{"compound": "C4H12Br4FeP", "space_group": "F-43m, #216", "method": "HSE06+D3", "remark": "other calculations of this phase find no net moment", "net magnetic moment per formula unit [μB]": 5.00}